First-principles data

## LiGeCl3 in R3c
r²SCAN+rVV10 results
energy of formation: -1.40 eV/atom

## Zn3PtLa2Ge4 in P-4m2
r²SCAN results
field gradient Vzz (La): -1.65 ×10²¹ V/m²
quadrupole coupling size (La): 8.22 MHz
highest NQR line (La): 1.76 MHz

## CrGe2F6 in C2/c
r²SCAN+U+rVV10 results
net moment: 0.00 μB/atom

## FeRhSrB2 in I-4m2
SevenNet-l3i5 (machine-learned potential) results
lowest optical phonon at the zone centre (negative if imaginary): 74.05 cm⁻¹